DFT results

GFN1-xTB (tight binding) gives Ge2Si in I-4m2 a cell volume of 282.3 Å³ and a number of formula units Z of 4.
PBEsol predicts that trigonal OsCa2O6 in #147 has a volume of the unit cell (Z = 1) of 103.7 Å³.